Calculated properties

r2SCAN predicts that CuLaSi3Sr (Fmmm, no. 69) has a resistivity–mean free path product along the worst axis of 45.1 ×10⁻¹⁶ Ω m².
r2SCAN predicts that Ce2In8Rh (P4/mmm, no. 123) has a resistivity–mean free path product along the worst axis of 37.3 ×10⁻¹⁶ Ω m².
r2SCAN predicts that IrLaPdSi2 (I-4m2, no. 119) has a resistivity–mean free path product along the worst axis of 16.8 ×10⁻¹⁶ Ω m².
r2SCAN predicts that In2Rh3SnY3 (Amm2, no. 38) has a resistivity–mean free path product along the worst axis of 30.4 ×10⁻¹⁶ Ω m².
r2SCAN gives La6CuSn2 (P-62m) a resistivity–mean free path product along the worst axis of 43.3 ×10⁻¹⁶ Ω m² and a spin polarization of the current of 36 %.
r2SCAN predicts that Ge2RhRuY2 (Pmc21, no. 26) has a resistivity–mean free path product along the worst axis of 41.1 ×10⁻¹⁶ Ω m².
r2SCAN predicts that Pt3Sn4 (R-3m, no. 166) has a resistivity–mean free path product along the worst axis of 23.1 ×10⁻¹⁶ Ω m².
r2SCAN predicts that GaHfV (I4/mmm, no. 139) has a resistivity–mean free path product along the worst axis of 24.3 ×10⁻¹⁶ Ω m².
r2SCAN gives LaPdIn (P-62m) a resistivity–mean free path product along the worst axis of 25.0 ×10⁻¹⁶ Ω m².
r2SCAN predicts that CaGa5Pd (P4/mmm, no. 123) has a resistivity–mean free path product along the worst axis of 17.7 ×10⁻¹⁶ Ω m².
r2SCAN predicts that Pd2Zn3Zr (P4mm, no. 99) has a resistivity–mean free path product along the worst axis of 19.0 ×10⁻¹⁶ Ω m² and a spin polarization of the current of -7 %.
r2SCAN gives CoGa2Mn (P4/mmm, no. 123) a resistivity–mean free path product along the worst axis of 14.8 ×10⁻¹⁶ Ω m² and a spin polarization of the current of 0.0 %.
r2SCAN predicts that Sr2Pt4Ga3Bi (P-4m2) has a resistivity–mean free path product along the worst axis of 59.9 ×10⁻¹⁶ Ω m².
r2SCAN gives IrPdSnZn (I-4m2, no. 119) a resistivity–mean free path product along the worst axis of 17.8 ×10⁻¹⁶ Ω m².
r2SCAN gives Ge4Ni4Y3 (Immm, no. 71) a resistivity–mean free path product along the worst axis of 29.0 ×10⁻¹⁶ Ω m².
r2SCAN gives Pd2Si2Th (I4/mmm, no. 139) a resistivity–mean free path product along the worst axis of 15.8 ×10⁻¹⁶ Ω m².
r2SCAN gives MnRhPtIn (I-4m2) a resistivity–mean free path product along the worst axis of 40.2 ×10⁻¹⁶ Ω m².
r2SCAN predicts that C2Hf4SnTe (P-6m2, no. 187) has a resistivity–mean free path product along the worst axis of 80.6 ×10⁻¹⁶ Ω m².
r2SCAN predicts that AlInPd2 (P4/mmm, no. 123) has a resistivity–mean free path product along the worst axis of 12.0 ×10⁻¹⁶ Ω m².
r2SCAN predicts that Zr3GaAl3 (C2/m) has a resistivity–mean free path product along the worst axis of 29.0 ×10⁻¹⁶ Ω m².
r2SCAN gives Nb3Ta2W3 (Immm, no. 71) a resistivity–mean free path product along the worst axis of 9.28 ×10⁻¹⁶ Ω m².
r2SCAN gives ScSn (Pnma) a resistivity–mean free path product along the worst axis of 61.9 ×10⁻¹⁶ Ω m².
r2SCAN gives In3PdSc12 (P4/mmm, no. 123) a resistivity–mean free path product along the worst axis of 32.6 ×10⁻¹⁶ Ω m² and a spin polarization of the current of 1 %.
r2SCAN predicts that HfMg14Sb (Amm2, no. 38) has a resistivity–mean free path product along the worst axis of 19.4 ×10⁻¹⁶ Ω m².